* La3AsSe6 [Cmc21]: r²SCAN+rVV10 E above hull 101 meV/atom, cohesive energy (E<sub>coh</sub>) 4.93 eV/atom, ρ<sub>calc</sub> 5.30 g/cm3
* Na2SnSe3 [P21/c]: r²SCAN+rVV10 E above hull 28 meV/atom, cohesive energy (E<sub>coh</sub>) 3.23 eV/atom, ρ<sub>calc</sub> 4.07 g/cm3, formation energy with SOC -0.919 eV/atom [experimental value: Na2SnSe3 (orthorhombic): density 3.86 g/cm³ (single crystal, calculated from X-ray cell)]
* Mn<sub>2</sub>Sr<sub>2</sub>O<sub>4</sub>Se [Pnma, orthorhombic]: r2SCAN E above hull 0.0 meV/atom, cohesive energy (E<sub>coh</sub>) 5.11 eV/atom, ρ<sub>calc</sub> 4.64 g/cm3
* SrCaNI [R3m]: r²SCAN+rVV10 E above hull 14 meV/atom, cohesive energy (E<sub>coh</sub>) 3.98 eV/atom, ρ<sub>calc</sub> 4.56 g/cm3, formation energy with SOC -1.367 eV/atom
* CsGeICl<sub>2</sub> [Cm, monoclinic]: r²SCAN+rVV10 E above hull 20 meV/atom, cohesive energy (E<sub>coh</sub>) 3.14 eV/atom, ρ<sub>calc</sub> 3.78 g/cm3, formation energy with SOC -1.352 eV/atom
* RuZnTeO<sub>6</sub> [P4<sub>2</sub>nm, tetragonal]: r2SCAN E above hull 0.0 meV/atom, cohesive energy (E<sub>coh</sub>) 4.25 eV/atom, ρ<sub>calc</sub> 6.59 g/cm3, formation energy with SOC -1.230 eV/atom
* KPbTiCl6 [Cc]: r²SCAN+U+rVV10 E above hull 14 meV/atom, ρ<sub>calc</sub> 3.63 g/cm3, formation energy with SOC -1.776 eV/atom
* SnB4S7 [Pmn21]: r2SCAN E above hull 16 meV/atom, cohesive energy (E<sub>coh</sub>) 4.54 eV/atom, ρ<sub>calc</sub> 3.28 g/cm3, formation energy with SOC -0.479 eV/atom
* ScKGeBr<sub>6</sub> [P-31c, trigonal]: r²SCAN+rVV10 E above hull 20 meV/atom, cohesive energy (E<sub>coh</sub>) 3.50 eV/atom, ρ<sub>calc</sub> 3.58 g/cm3
* Sr4SeS3 [P4/mmm]: r²SCAN+rVV10 E above hull 9 meV/atom, cohesive energy (E<sub>coh</sub>) 4.92 eV/atom, ρ<sub>calc</sub> 3.89 g/cm3
* TlCa2MnCl8 [P2/m]: r²SCAN+U+rVV10 E above hull 70 meV/atom, ρ<sub>calc</sub> 3.26 g/cm3, formation energy with SOC -1.940 eV/atom
* TiNpSr<sub>2</sub>O<sub>6</sub> [C2/m, monoclinic]: r2SCAN E above hull 53 meV/atom, cohesive energy (E<sub>coh</sub>) 6.36 eV/atom, ρ<sub>calc</sub> 6.65 g/cm3, formation energy with SOC -3.387 eV/atom
* TlAcF4 [I41/amd]: r2SCAN E above hull 61 meV/atom, cohesive energy (E<sub>coh</sub>) 5.14 eV/atom, ρ<sub>calc</sub> 7.20 g/cm3, formation energy with SOC -3.581 eV/atom
* Mn<sub>2</sub>LiF<sub>7</sub> [C2/c, monoclinic]: r²SCAN+U E above hull 13 meV/atom
* PuTlGeS<sub>4</sub> [P-1, triclinic]: r²SCAN+rVV10 E above hull 3 meV/atom, cohesive energy (E<sub>coh</sub>) 4.28 eV/atom, ρ<sub>calc</sub> 6.10 g/cm3, formation energy with SOC -1.041 eV/atom
* 6H-MgRbCl<sub>3</sub>: r²SCAN+rVV10 E above hull 0.0 meV/atom, cohesive energy (E<sub>coh</sub>) 3.62 eV/atom, ρ<sub>calc</sub> 2.87 g/cm3 [experimental value: density 2.77 g/cm³ (6H, single crystal)]
* Cr<sub>2</sub>Mg<sub>3</sub>O<sub>8</sub> [C222<sub>1</sub>, orthorhombic]: r²SCAN+U E above hull 85 meV/atom, ρ<sub>calc</sub> 3.58 g/cm3
* TcNa<sub>5</sub>O<sub>4</sub>F<sub>2</sub> [Amm2, orthorhombic]: r2SCAN E above hull 63 meV/atom, cohesive energy (E<sub>coh</sub>) 4.18 eV/atom, ρ<sub>calc</sub> 3.09 g/cm3
* PtH<sub>2</sub>Cl<sub>6</sub> [C2/c, monoclinic]: r²SCAN+rVV10 E above hull 14 meV/atom, cohesive energy (E<sub>coh</sub>) 2.70 eV/atom, ρ<sub>calc</sub> 3.49 g/cm3, formation energy with SOC -0.630 eV/atom
* KCaRuCl6 [P-31c]: r²SCAN+rVV10 E above hull 50 meV/atom, cohesive energy (E<sub>coh</sub>) 3.75 eV/atom, ρ<sub>calc</sub> 2.60 g/cm3
* C14H10Cl4Fe2N8 [P21/c]: r²SCAN+rVV10 E above hull 189 meV/atom, cohesive energy (E<sub>coh</sub>) 5.04 eV/atom, ρ<sub>calc</sub> 2.13 g/cm3
* C<sub>7</sub>H<sub>9</sub>NO<sub>4</sub>S [P-1, triclinic]: r²SCAN+rVV10 E above hull 204 meV/atom, cohesive energy (E<sub>coh</sub>) 4.71 eV/atom, ρ<sub>calc</sub> 1.76 g/cm3
* RbHB<sub>2</sub>P<sub>2</sub>O<sub>9</sub> [P2<sub>1</sub>/c, monoclinic]: r2SCAN E above hull 0.0 meV/atom, cohesive energy (E<sub>coh</sub>) 5.55 eV/atom, ρ<sub>calc</sub> 2.88 g/cm3 [experimental value: RbHB2P2O9 (monoclinic): density 2.887 g/cm³ (calculated from X-ray cell)]
* AlMgFrF<sub>6</sub> [Imma, orthorhombic]: r2SCAN E above hull 0.0 meV/atom, ρ<sub>calc</sub> 5.00 g/cm3, formation energy with SOC -3.739 eV/atom
* TiMg<sub>3</sub>Li<sub>2</sub>O<sub>6</sub> [C2/m, monoclinic]: r2SCAN E above hull 21 meV/atom, cohesive energy (E<sub>coh</sub>) 5.40 eV/atom, ρ<sub>calc</sub> 3.57 g/cm3
* NaNpO<sub>5</sub>P [C2/c, monoclinic]: r2SCAN E above hull 21 meV/atom, cohesive energy (E<sub>coh</sub>) 5.76 eV/atom, ρ<sub>calc</sub> 5.34 g/cm3, formation energy with SOC -2.884 eV/atom
* ScSeO<sub>4</sub> [Pc, monoclinic]: r2SCAN E above hull 109 meV/atom, cohesive energy (E<sub>coh</sub>) 4.96 eV/atom, ρ<sub>calc</sub> 3.69 g/cm3
* C<sub>30</sub>H<sub>26</sub>N<sub>4</sub>S<sub>4</sub> [P-1, triclinic]: r²SCAN+rVV10 E above hull 204 meV/atom, cohesive energy (E<sub>coh</sub>) 5.03 eV/atom, ρ<sub>calc</sub> 1.51 g/cm3
* GaFeZnO<sub>4</sub> [Imma, orthorhombic]: r²SCAN+U E above hull 7 meV/atom, ρ<sub>calc</sub> 5.73 g/cm3
* ZnCsI<sub>3</sub> [Cmc2<sub>1</sub>, orthorhombic]: r²SCAN+rVV10 E above hull 2 meV/atom, cohesive energy (E<sub>coh</sub>) 2.52 eV/atom, ρ<sub>calc</sub> 4.61 g/cm3, formation energy with SOC -1.138 eV/atom
* RuGdBa<sub>2</sub>O<sub>6</sub> [Fm-3m, cubic]: r2SCAN E above hull 0.0 meV/atom, cohesive energy (E<sub>coh</sub>) 5.85 eV/atom, ρ<sub>calc</sub> 7.04 g/cm3
* Fe<sub>3</sub>Cs<sub>6</sub>Br<sub>14</sub> [P1, triclinic]: r²SCAN+U+rVV10 E above hull 52 meV/atom, ρ<sub>calc</sub> 3.86 g/cm3